DFT results

Sr2VGaO5 (space group Ima2)
functional: PBE+U
unit cell volume: 504.4 Å³
number of formula units Z: 4

monoclinic Zr2Ta2Si3Ge (space group Pm, no. 6)
functional: PET-MAD-S 1.6 (machine-learned potential)
unit cell volume: 138.3 Å³
number of formula units Z: 1
volume per atom: 17.29 Å³

cubic MnIn12 (space group Im-3, no. 204)
functional: SevenNet-l3i5 (machine-learned potential)
unit cell volume: 665.6 Å³
number of atoms in the cell: 26
volume per atom: 25.60 Å³

cristobalite-type germanium dioxide (space group P41212, no. 92)
functional: DFT (PBE)
unit cell volume (12 atoms): 189.8 Å³

orthorhombic silicon diselenide (space group C2221, no. 20)
functional: DFT (PBEsol)
unit cell volume (24 atoms): 669.3 Å³

InBP2 (space group R3m)
functional: WC
unit cell volume (hexagonal axes, 12 atoms): 219.0 Å³

triclinic TaNbTiSnS8 (space group P-1, no. 2)
functional: r2SCAN+D3(BJ)
unit cell volume (Z = 1): 249.4 Å³

rock-salt gallium nitride (space group Fm-3m, no. 225)
functional: DFT-LDA
unit cell volume (8 atoms): 74.35 Å³
volume per atom: 9.294 Å³

cubic La3ScN (space group Pm-3m, no. 221)
functional: DFT (PBEsol)
unit cell volume (Z = 1): 131.6 Å³
volume per atom: 26.33 Å³

tetragonal Sc2PdGa (space group P4/mmm, no. 123)
functional: r2SCAN meta-GGA
unit cell volume (Z = 1): 73.16 Å³
volume per atom: 18.29 Å³

tetragonal Nb8W (space group I4/mmm, no. 139)
functional: r2SCAN meta-GGA
unit cell volume: 319.5 Å³
number of atoms in the cell: 18
volume per atom: 17.75 Å³

trigonal Al2GaN2As (space group P3m1, no. 156)
functional: r2SCAN meta-GGA
unit cell volume: 83.05 Å³
number of formula units Z: 1

orthorhombic Co6PdRu (space group Pmm2, no. 25)
functional: r2SCAN meta-GGA
unit cell volume (8 atoms): 94.52 Å³

tetragonal tantalum trialuminide (space group P4/mmm, no. 123)
functional: PET-OMAD-S (machine-learned potential)
unit cell volume (Z = 1): 65.30 Å³

orthorhombic ordered InAs0.25Sb0.75 (space group Amm2, no. 38)
functional: PET-OMAD-S (machine-learned potential)
unit cell volume: 526.7 Å³
number of atoms in the cell: 16

zinc-blende cadmium telluride (space group F-43m, no. 216)
functional: DFT (PBEsol)
unit cell volume: 274.7 Å³
number of formula units Z: 4

anduoite (ruthenium diarsenide)
functional: DFT (PBE)
unit cell volume (6 atoms): 103.1 Å³

cubic TaRuFe4 (space group F-43m, no. 216)
functional: DFT (PBEsol)
unit cell volume (Z = 4): 287.4 Å³
volume per atom: 11.98 Å³

tetragonal MnFe2Al3 (space group P4/mmm, no. 123)
functional: DFT (PBEsol)
unit cell volume: 71.07 Å³
number of atoms in the cell: 6

orthorhombic NaAuPb (space group Fmmm, no. 69)
functional: PET-OMat-S (machine-learned potential)
unit cell volume (Z = 8): 613.6 Å³

YRu2SiP (space group I4mm)
functional: DFT (PBEsol)
unit cell volume: 157.1 Å³
number of atoms in the cell: 10

monoclinic La3IrIn (space group P21/m, no. 11)
functional: r2SCAN meta-GGA
unit cell volume (Z = 2): 312.5 Å³

CdSb4Se7 (space group C2/m)
functional: r2SCAN+rVV10
unit cell volume: 651.8 Å³
number of formula units Z: 2
volume per atom: 27.16 Å³

monoclinic Y3Sc3AsS5 (space group Cm, no. 8)
functional: DFT (PBEsol)
unit cell volume: 462.4 Å³
number of atoms in the cell: 24
volume per atom: 19.27 Å³